{"formula": "GeZr2", "sg": "I4/mcm", "xc": "DFT-r2SCAN", "shear modulus [GPa]": 89.5, "Young's modulus [GPa]": 217, "Poisson ratio": 0.21, "density [g/cm³]": 7.05, "hydrostatic bulk modulus [GPa]": 127, "universal anisotropy index": 0.14}
{"formula": "Cu2Fe5Ni", "sg": "R-3m", "xc": "DFT-r2SCAN", "calculated band gap [eV]": 0.00}
{"formula": "C7H15ClN2O4", "sg": "P1", "xc": "r2SCAN+rVV10", "bulk modulus [GPa]": 17}
{"formula": "ordered Hf0.875Zr0.125O2", "sg": "I-4m2", "case": "zirconium 3d core state, reference: zirconium, in space group 194", "xc": "DFT-r2SCAN", "binding energy from the valence band top [eV]": 179.55, "binding energy shift [eV]": 0.75, "initial state part of the shift [eV]": -1.35, "screening part of the shift [eV]": 2.10}
{"formula": "ramsdellite titanium(IV) oxide", "sg": "Pnma", "case": "ε_biax = -1% in the (100) plane", "xc": "DFT-r2SCAN", "calculated smallest direct gap [eV]": 3.110, "measured": "unstrained TiO2 (anatase, I41/amd): smallest direct gap 3.5 eV"}
{"formula": "CuMg2Sn", "sg": "F-43m", "xc": "PET-MAD-S 1.6 (machine-learned potential)", "remark": "doubtful: the cell is unstable against strain in DFT", "elastic constant C11 [GPa]": 37.59, "elastic constant C12 [GPa]": 64.44, "elastic constant C44 [GPa]": 0.01}
{"formula": "Au4Ca2CuGe3", "sg": "P-4m2", "xc": "DFT-r2SCAN", "states at the Fermi level [per eV per atom]": 0.33}
{"formula": "CdHg5S2Se4", "sg": "P1", "case": "ε_biax = +1% in the (001) plane, all other strains zero", "xc": "DFT-PBEsol", "lowest optical phonon at the zone centre (negative if imaginary) [cm⁻¹]": 23.51}
{"formula": "Sc2Se3Y", "sg": "P-3m1", "xc": "DFT-PBEsol", "formation energy [eV per atom]": -1.73}
{"formula": "CaF6U", "sg": "Fm-3m", "xc": "r2SCAN+U", "energy above hull [meV/atom]": 103, "density [g/cm³]": 3.71}
{"formula": "AsB3N2", "sg": "P3m1", "case": "neutral V_{N} (site 3 of 4), simulation box of 48 atoms", "xc": "DFT-r2SCAN", "mean outward shift of the defect site's first shell of neighbours [Å]": 0.348, "largest shift of a host atom [Å]": 0.529}
{"formula": "Ca3In8Zn3", "sg": "Immm", "xc": "DFT-r2SCAN", "calculated band gap [eV]": 0.00}
{"formula": "rhodium diarsenide (RhAs2)", "sg": "P2_1/c", "case": "temp. 600 K", "xc": "DFT-r2SCAN", "lattice thermal conductivity [W/(m K)]": 13, "isotopically pure lattice thermal conductivity [W/(m K)]": 13, "lattice thermal conductivity in 100 nm grains [W/(m K)]": 8.5, "lattice thermal diffusivity [mm²/s]": 5.7, "isochoric heat capacity [MJ/(m³ K)]": 2.32, "heat capacity weighted anharmonic linewidth percent of frequency": 0.53}
{"formula": "Sr3ScInSb4", "sg": "P2/m", "xc": "DFT-r2SCAN", "volume [Å³ per atom]": 34.9}
{"formula": "berndtite (stannic sulfide)", "sg": "P-3m1", "case": "Al_{Sn}, defect formation energy minimized over growth conditions", "xc": "r2SCAN+rVV10 with HSE06 band edges", "formation energy with Fermi level in mid gap [eV]": 0.71}
{"formula": "BaScSi", "sg": "P4/nmm", "xc": "DFT-r2SCAN", "reflectance (450 nm) [%]": 42, "reflectance (550 nm) [%]": 44, "reflectance (633 nm) [%]": 43, "reflectance (650 nm) [%]": 41}
{"formula": "C2/c CaGa4O7(20-1) on P63/mmc BaAgP(0001)", "xc": "r2SCAN+rVV10", "shortest distance across [Å]": 2.30}
{"formula": "W2N", "sg": "P63/mmc", "xc": "DFT-r2SCAN", "compliances at 0 K (S11 + S12) [1/TPa]": 1.33, "compliances at 0 K (S13) [1/TPa]": -0.39, "compliances at 0 K (S33) [1/TPa]": 1.62}
{"formula": "perovskite strontium plutonate", "xc": "r2SCAN+U", "other spins edge below the valence band top [eV]": 1.56, "other spins edge above the conduction band bottom [eV]": 1.20}
{"formula": "Pd3S", "sg": "Cmcm", "case": "ε_biax = -1% in the (010) plane", "xc": "DFT-PBEsol", "density of states within about 0.2 eV of the Fermi level [states/eV per atom]": 0.370, "energy relative to the unstrained cell [meV/atom]": 1.668, "mean in-plane stress, positive in tension [GPa]": -1.821}
{"formula": "Cu2GaZr", "sg": "Fm-3m", "xc": "DFT-HSE06", "elastic constant C44 [GPa]": 65.62, "Poisson's ratio (Hill average)": 0.345, "longitudinal speed of sound in a polycrystal [km/s]": 4.941, "transverse speed of sound in a polycrystal [km/s]": 2.406, "elastic Debye temperature [K]": 326.6}
{"formula": "CHf2Mn2Si2", "sg": "C2/m", "xc": "DFT-r2SCAN", "quadrupole coupling size (Mn) [MHz]": 28.5, "highest NQR line (Mn) [MHz]": 7.82, "field gradient Vzz (Si) [×10²¹ V/m²]": 2.83, "field gradient's asymmetry (Si)": 0.41, "field gradient Vzz (C) [×10²¹ V/m²]": -2.44, "field gradient's asymmetry (C)": 0.32}
{"formula": "Sc2O3", "case": "Cu migration by the interstitial mechanism, bixbyite, charge +2, unpaired electrons: 1", "xc": "DFT-r2SCAN", "remark": "this method missed its lab check", "migration barrier (in all three dimensions) [eV]": 0.68}
{"formula": "K3N11P6", "sg": "P4_132", "case": "K_{i}, atomic chemical potentials pinned by the products of host decomposition", "xc": "r2SCAN with HSE06 band edges", "formation energy with Fermi level at valence band top (charge 0) [eV]": 3.61, "formation energy with Fermi level at valence band top (charge -1) [eV]": 9.57}